First-principles data

CaLiSb (P4/nmm, tetragonal), bismuth-for-antimony substitution (Bi_Sb), under +1% of biaxial strain in the (001) plane (on the ordered crystal's own axes), 1 in 8 | PET-OMat-S+D3(BJ) (machine-learned potential) | ΔE_sub: 0.4 eV